First-principles data

Within r2SCAN + SOC, CB electrons in gallium sesquitelluride (Ga2Te3) (I41md) (remark: The undoped crystal's own electrons and holes change the coefficient by 10 μV/K or more up to 10¹⁸ per cm³ at 900 K, and the second set's often at heavier doping and lower temperature too. Those values hang on the gap, and on giving electrons and holes the same relaxation time. r2SCAN usually makes a gap too narrow. HSE06 gives these bands a gap of 1.41 eV) is found to have a maximum power factor divided by relaxation time at room temperature with a Seebeck coefficient magnitude of at least 100 μV/K of 12 ×10¹⁰ W/(m K² s).
Within r2SCAN + SOC, electrons in Cd2Si2AsP3 (C2) is found to have a maximum power factor divided by relaxation time at room temperature with a Seebeck coefficient magnitude of at least 100 μV/K of 3.0 ×10¹⁰ W/(m K² s) and a maximum power factor divided by relaxation time at 600 K with a Seebeck coefficient magnitude of at least 100 μV/K of 23 ×10¹⁰ W/(m K² s).
Within r2SCAN + SOC, CB electrons in reedmergnerite (NaSi3BO8) is found to have a maximum S²σ/τ at room temperature of 3.0 ×10¹⁰ W/(m K² s), a maximum S²σ/τ at 600 K of 8.3 ×10¹⁰ W/(m K² s) and a maximum S²σ/τ at 900 K of 15 ×10¹⁰ W/(m K² s).
CB electrons in indium(I) tetrafluoroborate (InBF4) (Pmn21) was studied in r2SCAN + SOC, where its maximum S²σ/τ at room temperature equals 13 ×10¹⁰ W/(m K² s), its maximum S²σ/τ at 600 K equals 37 ×10¹⁰ W/(m K² s) and its maximum S²σ/τ at 900 K equals 58 ×10¹⁰ W/(m K² s).
Within HSE, CB electrons in TlErSe2 (R-3m) is found to have a maximum S²σ/τ at room temperature of 16 ×10¹⁰ W/(m K² s), a maximum S²σ/τ at 600 K of 55 ×10¹⁰ W/(m K² s) and a maximum S²σ/τ at 900 K of 95 ×10¹⁰ W/(m K² s).
Within r2SCAN + SOC, holes in Ag3SiP7 (P21/m) (remark: The undoped crystal's own electrons and holes change the coefficient by 10 μV/K or more up to 10¹⁸ per cm³ at 600 K and up to 10¹⁹ at 900 K, and the second set's often at heavier doping and lower temperature too. Those values hang on the gap, and on giving electrons and holes the same relaxation time. r2SCAN usually makes a gap too narrow. HSE06 gives these bands a gap of 0.96 eV) is found to have a maximum S²σ/τ at room temperature of 6.9 ×10¹⁰ W/(m K² s), a maximum S²σ/τ at 600 K of 18 ×10¹⁰ W/(m K² s) and a maximum S²σ/τ at 900 K of 32 ×10¹⁰ W/(m K² s).
Within r2SCAN + SOC, CB electrons in scandium(III) fluoride (ScF3) (P6/mmm) is found to have a maximum S²σ/τ at room temperature of 20 ×10¹⁰ W/(m K² s), a maximum S²σ/τ at 600 K of 41 ×10¹⁰ W/(m K² s) and a maximum S²σ/τ at 900 K of 54 ×10¹⁰ W/(m K² s).
CB electrons in Cu2HgSnSeS3 (Cm) was studied in HSE06 + SOC, where its maximum S²σ/τ at room temperature equals 1.1 ×10¹⁰ W/(m K² s), its maximum S²σ/τ at 600 K equals 3.4 ×10¹⁰ W/(m K² s) and its maximum S²σ/τ at 900 K equals 7.8 ×10¹⁰ W/(m K² s).
CB electrons in CdSnAsP (I212121) was studied in r2SCAN + SOC (remark: The undoped crystal's own electrons and holes change the coefficient by 10 μV/K or more up to 10¹⁸ per cm³ at 900 K, and the second set's often at heavier doping and lower temperature too. Those values hang on the gap, and on giving electrons and holes the same relaxation time. r2SCAN usually makes a gap too narrow. HSE06 gives these bands a gap of 0.75 eV), where its maximum power factor divided by relaxation time at 900 K with a Seebeck coefficient magnitude of at least 100 μV/K equals 4.1 ×10¹⁰ W/(m K² s).
Electrons in Ag2CdSiTe3S (Cm) was studied in r2SCAN + SOC (remark: The undoped crystal's own electrons and holes change the coefficient by 10 μV/K or more up to 10¹⁸ per cm³ at 900 K, and the second set's often at heavier doping and lower temperature too. Those values hang on the gap, and on giving electrons and holes the same relaxation time. r2SCAN usually makes a gap too narrow. HSE06 gives these bands a gap of 1.13 eV), where its maximum power factor divided by relaxation time at room temperature with a Seebeck coefficient magnitude of at least 100 μV/K equals 1.4 ×10¹⁰ W/(m K² s), its maximum power factor divided by relaxation time at 600 K with a Seebeck coefficient magnitude of at least 100 μV/K equals 8.3 ×10¹⁰ W/(m K² s) and its maximum power factor divided by relaxation time at 900 K with a Seebeck coefficient magnitude of at least 100 μV/K equals 25 ×10¹⁰ W/(m K² s).
Within r2SCAN + SOC, electrons in Cs2S3 (Cmc21) is found to have a maximum S²σ/τ at room temperature of 5.4 ×10¹⁰ W/(m K² s), a maximum S²σ/τ at 600 K of 15 ×10¹⁰ W/(m K² s) and a maximum S²σ/τ at 900 K of 24 ×10¹⁰ W/(m K² s).
Within HSE06 + SOC, mobile holes (h⁺) in Mg4TeSe3 (R3m) is found to have a maximum S²σ/τ at room temperature of 3.7 ×10¹⁰ W/(m K² s), a maximum S²σ/τ at 600 K of 6.4 ×10¹⁰ W/(m K² s) and a maximum S²σ/τ at 900 K of 8.8 ×10¹⁰ W/(m K² s).
Within HSE06 + SOC, electrons in ZnGaAlTeSe3 (P1) is found to have a maximum power factor divided by relaxation time at room temperature with a Seebeck coefficient magnitude of at least 100 μV/K of 4.7 ×10¹⁰ W/(m K² s) and a maximum power factor divided by relaxation time at 600 K with a Seebeck coefficient magnitude of at least 100 μV/K of 23 ×10¹⁰ W/(m K² s).
Within r2SCAN + SOC, CB electrons in indium(II) selenide (InSe) (I4/mmm) (remark: The undoped crystal's own electrons and holes change the coefficient by 10 μV/K or more up to 10²⁰ per cm³ at 300 K, up to 10²⁰ at 600 K and up to 10²⁰ at 900 K, and the second set's often at heavier doping and lower temperature too. Those values hang on the overlap, and on giving electrons and holes the same relaxation time. r2SCAN can close a real gap. HSE06 gives these bands a gap of 0.13 eV) is found to have a maximum S²σ/τ at room temperature of 8.8 ×10¹⁰ W/(m K² s), a maximum S²σ/τ at 600 K of 25 ×10¹⁰ W/(m K² s) and a maximum S²σ/τ at 900 K of 43 ×10¹⁰ W/(m K² s).
Within HSE06 + SOC, CB electrons in talc-1A (Mg3Si4O10(OH)2) is found to have a maximum S²σ/τ at room temperature of 2.9 ×10¹⁰ W/(m K² s), a maximum S²σ/τ at 600 K of 8.1 ×10¹⁰ W/(m K² s) and a maximum S²σ/τ at 900 K of 15 ×10¹⁰ W/(m K² s).
Mobile holes (h⁺) in In5As3Se3 (Pmm2) was studied in HSE06 + SOC, where its maximum S²σ/τ at room temperature equals 5.9 ×10¹⁰ W/(m K² s), its maximum S²σ/τ at 600 K equals 15 ×10¹⁰ W/(m K² s) and its maximum S²σ/τ at 900 K equals 23 ×10¹⁰ W/(m K² s).
Within r2SCAN + SOC, CB electrons in Sr2ZrGeO6 (Fm-3m) is found to have a maximum S²σ/τ at room temperature of 12 ×10¹⁰ W/(m K² s), a maximum S²σ/τ at 600 K of 36 ×10¹⁰ W/(m K² s) and a maximum S²σ/τ at 900 K of 61 ×10¹⁰ W/(m K² s).
CB electrons in HfSi2O6 (C2/c) was studied in r2SCAN + SOC (remark: The electrons are so heavy that they may hop rather than move in bands, which the calculation assumes), where its maximum S²σ/τ at room temperature equals 11 ×10¹⁰ W/(m K² s), its maximum S²σ/τ at 600 K equals 12 ×10¹⁰ W/(m K² s) and its maximum S²σ/τ at 900 K equals 11 ×10¹⁰ W/(m K² s).
CB electrons in Na2Pd(SeO4)2 (P-1) was studied in r2SCAN + SOC (remark: The electrons are so heavy that they may hop rather than move in bands, which the calculation assumes), where its maximum S²σ/τ at room temperature equals 8.9 ×10¹⁰ W/(m K² s), its maximum S²σ/τ at 600 K equals 12 ×10¹⁰ W/(m K² s) and its maximum S²σ/τ at 900 K equals 12 ×10¹⁰ W/(m K² s).
Holes in Cu2MoSe4 (I-42m) was studied in HSE06 + SOC, where its maximum power factor divided by relaxation time at room temperature with a Seebeck coefficient magnitude of at least 100 μV/K equals 8.3 ×10¹⁰ W/(m K² s).
CB electrons in zircon-type lanthanum orthovanadate was studied in HSE06 + SOC, where its maximum S²σ/τ at room temperature equals 4.4 ×10¹⁰ W/(m K² s), its maximum S²σ/τ at 600 K equals 12 ×10¹⁰ W/(m K² s) and its maximum S²σ/τ at 900 K equals 20 ×10¹⁰ W/(m K² s).
Within HSE06 + SOC, mobile holes (h⁺) in Sr4Ti5Si4O22 (C2/m) (remark: The holes are so heavy that they may hop rather than move in bands, which the calculation assumes) is found to have a maximum S²σ/τ at room temperature of 4.4 ×10¹⁰ W/(m K² s), a maximum S²σ/τ at 600 K of 4.5 ×10¹⁰ W/(m K² s) and a maximum S²σ/τ at 900 K of 4.9 ×10¹⁰ W/(m K² s).
CB electrons in barium tellurate (BaTeO4) (P21/c) was studied in HSE06 + SOC, where its maximum S²σ/τ at room temperature equals 3.0 ×10¹⁰ W/(m K² s), its maximum S²σ/τ at 600 K equals 8.1 ×10¹⁰ W/(m K² s) and its maximum S²σ/τ at 900 K equals 13 ×10¹⁰ W/(m K² s).
Within HSE06 + SOC, CB electrons in divanadium pentoxide (V2O5) (Cmcm) is found to have a maximum S²σ/τ at room temperature of 11 ×10¹⁰ W/(m K² s), a maximum S²σ/τ at 600 K of 18 ×10¹⁰ W/(m K² s) and a maximum S²σ/τ at 900 K of 21 ×10¹⁰ W/(m K² s).